Calculated properties

[r²SCAN+U] tetragonal GaCrWO6 (space group P42nm, no. 102): electron density of states mass = 3.3 m_e, effective density of conduction states at 300 K = 1.5e+20 per cm³, distance to the next conduction band of its spin = 0.06 eV, hole mass = 6.9 m_e, hole density of states mass = 11 m_e, effective density of valence states at 300 K = 8.8e+20 per cm³
[r²SCAN+rVV10] monoclinic Cs2TcBr2Cl4 (space group C2/m, no. 12): electron density of states mass = 18 m_e, effective density of conduction states at 300 K = 2e+21 per cm³, distance to the next conduction band of its spin = 0.00 eV, hole mass = 6.9 m_e, hole density of states mass = 9.6 m_e, effective density of valence states at 300 K = 7.5e+20 per cm³
[r²SCAN+rVV10] monoclinic ordered Ba3Sb0.5P1.5 (space group P21/m, no. 11): electron density of states mass = 0.61 m_e, effective density of conduction states at 300 K = 1.2e+19 per cm³, distance to the next conduction band = 0.15 eV, hole mass = 0.55 m_e, hole density of states mass = 0.86 m_e, effective density of valence states at 300 K = 2e+19 per cm³
[r²SCAN+rVV10] monoclinic TcBr2 (space group C2/m, no. 12): electron density of states mass = 1.3 m_e, effective density of conduction states at 300 K = 3.6e+19 per cm³, distance to the next conduction band = 0.45 eV, hole mass = 4.0 m_e, hole density of states mass = 9.8 m_e, effective density of valence states at 300 K = 7.7e+20 per cm³
[r2SCAN] trigonal Ba3MgRu2O9 (space group P-3m1, no. 164): electron density of states mass = 5.3 m_e, effective density of conduction states at 300 K = 3.1e+20 per cm³, distance to the next conduction band of its spin = 0.17 eV, hole mass = 3.0 m_e, hole density of states mass = 10 m_e, effective density of valence states at 300 K = 8.5e+20 per cm³
[r²SCAN+rVV10] monoclinic BiIrF8 (space group P21/m, no. 11): electron density of states mass = 27 m_e, effective density of conduction states at 300 K = 3.4e+21 per cm³, distance to the next conduction band of its spin = 0.04 eV, hole mass = 14 m_e, hole density of states mass = 14 m_e, effective density of valence states at 300 K = 1.3e+21 per cm³
[r2SCAN] calcite-type SrCO3: electron density of states mass = 0.76 m_e, effective density of conduction states at 300 K = 1.7e+19 per cm³, distance to the next conduction band = 0.66 eV, hole mass = 3.5 m_e, hole density of states mass = 7.8 m_e, effective density of valence states at 300 K = 5.5e+20 per cm³
[r²SCAN+rVV10] orthorhombic Tl2PdI2Cl2 (space group Pmm2, no. 25): electron density of states mass = 0.92 m_e, effective density of conduction states at 300 K = 2.2e+19 per cm³, distance to the next conduction band = 2.75 eV, hole mass = 0.66 m_e, hole density of states mass = 0.60 m_e, effective density of valence states at 300 K = 1.2e+19 per cm³
[r2SCAN] cubic K4PbU3O12 (space group Im-3m, no. 229): electron density of states mass = 20 m_e, effective density of conduction states at 300 K = 2.2e+21 per cm³, distance to the next conduction band = 0.00 eV, hole mass = 5.2 m_e, hole density of states mass = 8.1 m_e, effective density of valence states at 300 K = 5.7e+20 per cm³
[r2SCAN] monoclinic LiSr2B5O10 (space group P21/m, no. 11): electron density of states mass = 0.65 m_e, effective density of conduction states at 300 K = 1.3e+19 per cm³, distance to the next conduction band = 0.32 eV, hole mass = 5.1 m_e, hole density of states mass = 8.4 m_e, effective density of valence states at 300 K = 6.1e+20 per cm³
[r²SCAN+rVV10] orthorhombic Cs5AtBr4 (space group Immm, no. 71): electron density of states mass = 0.36 m_e, effective density of conduction states at 300 K = 5.5e+18 per cm³, distance to the next conduction band = 0.67 eV, hole mass = 1.4 m_e, hole density of states mass = 4.6 m_e, effective density of valence states at 300 K = 2.4e+20 per cm³
[r2SCAN] monoclinic MgAu2F8 (space group P21/c, no. 14): electron density of states mass = 7.1 m_e, effective density of conduction states at 300 K = 4.7e+20 per cm³, distance to the next conduction band = 0.00 eV, hole mass = 4.7 m_e, hole density of states mass = 18 m_e, effective density of valence states at 300 K = 1.9e+21 per cm³
[r²SCAN+rVV10] orthorhombic CaCl2 (space group Pnnm): electron density of states mass = 0.96 m_e, effective density of conduction states at 300 K = 2.4e+19 per cm³, distance to the next conduction band = 0.28 eV, hole mass = 3.8 m_e, hole density of states mass = 7.4 m_e, effective density of valence states at 300 K = 5e+20 per cm³
[r2SCAN] BiGa2AlO6 (space group C2/c): electron density of states mass = 2.0 m_e, effective density of conduction states at 300 K = 6.9e+19 per cm³, distance to the next conduction band = 0.63 eV, hole mass = 1.6 m_e, hole density of states mass = 2.2 m_e, effective density of valence states at 300 K = 8.3e+19 per cm³
[r²SCAN+rVV10] triclinic C18H15Cl3N2Zn (space group P-1, no. 2): electron density of states mass = 11 m_e, effective density of conduction states at 300 K = 8.5e+20 per cm³, distance to the next conduction band = 0.15 eV, hole mass = 3.9 m_e, hole density of states mass = 3.3 m_e, effective density of valence states at 300 K = 1.5e+20 per cm³
[r²SCAN+rVV10] C8H4CuN2O4 (space group Pnma): electron density of states mass = 17 m_e, effective density of conduction states at 300 K = 1.7e+21 per cm³, distance to the next conduction band of its spin = 0.00 eV, hole mass = 6.4 m_e, hole mass within layers = 4.4 m_e, hole density of states mass = 10 m_e
[r²SCAN+rVV10] Mg3HgTe4 (space group P-43m): electron density of states mass = 0.20 m_e, effective density of conduction states at 300 K = 2.3e+18 per cm³, distance to the next conduction band = 1.45 eV, hole mass = 0.83 m_e, hole density of states mass = 2.9 m_e, effective density of valence states at 300 K = 1.2e+20 per cm³
[r²SCAN+U] Na2Sc2VO6 (space group C2/m): electron density of states mass = 10 m_e, effective density of conduction states at 300 K = 7.9e+20 per cm³, distance to the next conduction band of its spin = 0.00 eV, distance to the conduction bottom of the other spin = 0.69 eV, hole mass = 10 m_e, hole density of states mass = 9.2 m_e
[r2SCAN] tetragonal AgPuMo2O8 (space group I-4, no. 82): electron density of states mass = 6.0 m_e, effective density of conduction states at 300 K = 3.7e+20 per cm³, distance to the next conduction band of its spin = 0.02 eV, distance to the conduction bottom of the other spin = 0.13 eV, hole mass = 36 m_e, hole density of states mass = 17 m_e
[r²SCAN+rVV10] Tl3CeBi2S6 (space group C2/m): electron density of states mass = 0.22 m_e, effective density of conduction states at 300 K = 2.6e+18 per cm³, distance to the next conduction band of its spin = 0.72 eV, distance to the conduction bottom of the other spin = 0.03 eV, hole density of states mass = 20 m_e, effective density of valence states at 300 K = 2.3e+21 per cm³
[r2SCAN] orthorhombic CeY2UO8 (space group Pmmm, no. 47): electron density of states mass = 7.2 m_e, effective density of conduction states at 300 K = 4.9e+20 per cm³, distance to the next conduction band = 0.04 eV, hole mass = 1.0 m_e, hole density of states mass = 1.2 m_e, effective density of valence states at 300 K = 3.3e+19 per cm³
[r²SCAN+U] orthorhombic Fe6OF11 (space group Amm2, no. 38): electron density of states mass = 16 m_e, effective density of conduction states at 300 K = 1.6e+21 per cm³, distance to the next conduction band of its spin = 0.04 eV, distance to the conduction bottom of the other spin = 2.05 eV, hole mass = 20 m_e, hole density of states mass = 11 m_e
[r2SCAN] Hf3ZrO8 (space group P1): electron density of states mass = 4.0 m_e, effective density of conduction states at 300 K = 2e+20 per cm³, distance to the next conduction band = 0.10 eV, hole mass = 2.2 m_e, hole density of states mass = 2.7 m_e, effective density of valence states at 300 K = 1.1e+20 per cm³
[r2SCAN] tetragonal AgMg2InS4 (space group I-42m, no. 121): electron density of states mass = 0.25 m_e, effective density of conduction states at 300 K = 3.1e+18 per cm³, distance to the next conduction band = 1.48 eV, hole mass = 1.5 m_e, hole density of states mass = 3.8 m_e, effective density of valence states at 300 K = 1.9e+20 per cm³